{"compound": "monoclinic Cu4FeGe2S7", "space_group": "C2, #5", "method": "DFT-r2SCAN", "unit cell volume [Å³]": 513.5, "number of atoms in the cell": 28}
{"compound": "orthorhombic ScNbSi2", "space_group": "Pmc21, #26", "method": "PET-OMAD-S (machine-learned potential)", "volume of the unit cell (Z = 2) [Å³]": 127.9}
{"compound": "tetragonal CaPdPtAu4", "space_group": "I-4m2, #119", "method": "DFT-HSE06", "cell volume V [Å³]": 261.1, "number of formula units Z": 2}
{"compound": "In3Al2P5", "space_group": "R-3m", "method": "DFT-r2SCAN", "unit cell volume (hexagonal axes) [Å³]": 565.2, "number of formula units Z": 3}
{"compound": "tetragonal CoPt5Fe2", "space_group": "I4/mmm, #139", "method": "DFT-PBEsol", "unit cell volume (Z = 2) [Å³]": 221.1, "volume per atom [Å³]": 13.82}
{"compound": "orthorhombic ScAgHfTe4", "space_group": "Imma, #74", "method": "DFT-PBEsol", "conventional cell volume (28 atoms) [Å³]": 829.8}
{"compound": "Sn3Ge5C2", "space_group": "Imm2", "method": "MACE-MPA-0 (machine-learned potential)", "volume of the unit cell [Å³]": 426.8, "number of formula units Z": 2}
{"compound": "orthorhombic Lu2YON2", "space_group": "Immm, #71", "method": "DFT-PBE", "volume of the unit cell (Z = 2) [Å³]": 164.4}